Simulation summary

Q: What does DFT-r2SCAN give for LaCsP$_{4}$O$_{12}$ (P2$_{1}$)?
A: The unit cell volume (Z = 2) is 594.4 Å³.

Task: estimate the r2SCAN+rVV10 result for Rb2PbF6 (Cmcm).
Answer: unit cell volume (36 atoms) 571.0 Å³